HSE06 run on zircon-type ScVO4 (space group I41/amd), V vacancy (remark: further charges may be stable) finished: zero phonon line (electron capture at charge +2) = 2.60 eV, relaxation energy (electron capture at charge +2) = 1.67 eV, mean phonon energy (electron capture at charge +2) = 74 meV, lower bound on the Huang Rhys factor (electron capture at charge +2) = 22.5, classical barrier to nonradiative capture (electron capture at charge +2) = 0.13 eV, emission peak if radiative (electron capture at charge +2) = 0.92 eV
r2SCAN run on monoclinic MoWV₃ (space group C2/m, monoclinic) finished: interband ε2 (0.5 eV) = 111, interband ε2 (0.75 eV) = 49, interband ε2 (1 eV) = 33, interband ε2 (1.25 eV) = 28, interband ε2 (1.5 eV) = 29, interband ε2 (2 eV) = 27
r²SCAN+rVV10 with HSE06 band edges run on CaTe2 (space group Pa-3), N on Te's site, in the growth that favours it most finished: formation energy with Fermi level in mid gap = 3.33 eV
r²SCAN+U run on BiCuIrO6 (space group Pc) finished: formation energy = -0.91 eV per atom
r2SCAN run on monoclinic SnSi₆ (space group C2/m, monoclinic) finished: density = 3.15 g/cm³, cohesive energy = 4.42 eV/atom, states at Fermi level = 0.065 per eV per atom
r2SCAN run on Zn4B6O12Te (space group I-43m) finished: rms displacement along one axis at 0 K (Zn) = 0.041 Å, rms displacement along one axis at 0 K (B) = 0.049 Å, rms displacement along one axis at 0 K (O) = 0.050 Å, rms displacement along one axis at 0 K (Te) = 0.035 Å
r2SCAN run on Sr2Au4SnGe3 (space group P-4m2) finished: unscreened plasma energy of free electrons = 4.99 eV, least unscreened plasma energy over polarisations = 4.39 eV, lowest plasmon = 12.60 eV, plasmonic quality −ε1/ε2 at 633 nm = 0.32, sunlight absorbed by an opaque piece = 38 %, daylight through a 10 nm film = 36 %
r2SCAN run on tetragonal Sn₄Mg₃CaBa₂ (space group P4̄m2, tetragonal) finished: quadrupole coupling size (Ca) = 0.681 MHz, highest NQR line (Ca) = 0.146 MHz